Calculated properties

FeCo4Pd (P6/mmm) | rVV10 | orbital moment of the most magnetic element: 0.068 μ_B | ν (Hill average): 0.338 | longitudinal wave speed cL in a polycrystal: 5.522 km/s | speed of sound (shear waves, polycrystal): 2.730 km/s | Debye temperature ΘD from the average sound velocity: 396.2 K